{"compound": "GeSe2O8", "space_group": "C2/m, monoclinic", "method": "rVV10", "electron effective mass [electron masses]": 0.50}
{"compound": "Na2(SH)I", "space_group": "P21/m, monoclinic", "method": "DFT (r2SCAN)", "electron effective mass [electron masses]": 0.32}
{"compound": "SbAsS3", "space_group": "Pnma, orthorhombic", "method": "r2SCAN+rVV10", "electron effective mass [electron masses]": 0.40}
{"compound": "HfZr2O6", "space_group": "P-31m, trigonal", "method": "DFT (PBEsol)", "electron effective mass [electron masses]": 1.05}
{"compound": "C10H16O2", "space_group": "P21, monoclinic", "method": "r2SCAN+rVV10", "electron effective mass [electron masses]": 10.00}
{"compound": "2H-AgAlO2", "system": "+1.2% shear strain between [11-20] and [1-100]", "method": "WC", "electron effective mass [electron masses]": 0.49}
{"compound": "Ba(BrO3)2·H2O", "space_group": "C2/c, monoclinic", "method": "DFT (r2SCAN)", "electron effective mass [electron masses]": 1.50}
{"compound": "AgCuPbSiTe4", "space_group": "I-4, tetragonal", "method": "r2SCAN+rVV10", "remark": "doubtful", "electron effective mass [electron masses]": 1.17}